Computed values

Task: estimate the r²SCAN result for tetragonal BCaCo2Ga2 [#123].
Answer: interband ε2 (3 eV) 14 and interband ε2 (5 eV) 9.7

Task: estimate the r²SCAN result for orthorhombic Ga4Mg [#74].
Answer: interband ε2 (3 eV) 7.7 and interband ε2 (5 eV) 1.9